B2PAs in I-42d | PET-OMAD-S (machine-learned potential) | entropy (298.15 K): 55.56 J/(mol K)
MoZn₅ in Cmmm | r2SCAN | E above hull: 54 meV atom⁻¹ | E_coh: 2.16 eV atom⁻¹ | total DOS at the Fermi energy: 0.36 per eV per atom | band-structure Sommerfeld coefficient γ_band: 5.04 mJ/(mol K²) | density ρ: 8.33 g/cm3
K2Zr(NH2)6 in R-3c | r2SCAN | vibrational contribution to the entropy at 50 K: 40 J/(mol K) | vibrational contribution to the entropy at 100 K: 105 J/(mol K) | vibrational contribution to the entropy at 200 K: 223 J/(mol K) | vibrational contribution to the entropy at 298 K: 323 J/(mol K) | vibrational contribution to the entropy at 600 K: 548 J/(mol K) | vibrational contribution to the entropy at 1000 K: 748 J/(mol K)
CrP₂S₇ in C2 | r2SCAN+rVV10 | vibrational contribution to the entropy at 50 K: 36 J/(mol K) | vibrational contribution to the entropy at 100 K: 93 J/(mol K) | vibrational contribution to the entropy at 200 K: 197 J/(mol K) | vibrational contribution to the entropy at 298 K: 276 J/(mol K) | vibrational contribution to the entropy at 600 K: 435 J/(mol K) | vibrational contribution to the entropy at 1000 K: 559 J/(mol K)
BaRh₂In in P6₃/mmc, (10-10) facet, 4.0 Å film | PBEsol+DMFT | Sommerfeld coefficient γ: 14.424 mJ/(mol K²)
Bi₃O₄Cl in C2/c | r2SCAN | vibrational contribution to the entropy at 50 K: 40.8 J/(mol K) | vibrational contribution to the entropy at 100 K: 100.0 J/(mol K) | vibrational contribution to the entropy at 200 K: 189.6 J/(mol K) | vibrational contribution to the entropy at 298 K: 254.4 J/(mol K) | vibrational contribution to the entropy at 600 K: 382.4 J/(mol K) | vibrational contribution to the entropy at 1000 K: 481.6 J/(mol K)
amorphous In–Zn–O (38.4 at.% In, 2 at.% Zn and 59.6 at.% O) | r2SCAN+rVV10 (remark: a learned potential made the glass) | phonon entropy at 300 K: 2.74 k_B per atom | zero-point vibrational energy: 59.2 meV atom⁻¹
Ca₁₂Cu₅In in Immm | r2SCAN | E above hull: 44 meV atom⁻¹ | E_coh: 2.71 eV atom⁻¹ | total DOS at the Fermi energy: 0.70 per eV per atom | band-structure Sommerfeld coefficient γ_band: 29.5 mJ/(mol K²) | density ρ: 2.88 g/cm3